Nb6Zr3C8 (P-31m) was studied in DFT (r2SCAN), where its cell volume V (Z = 1) equals 212.7 Å³.
Within MACE-MPA-0 (machine-learned potential), GeSi3O8 (C2) is found to have a volume of the conventional unit cell of 376.9 Å³, a number of formula units Z of 2 and a volume per atom of 15.70 Å³.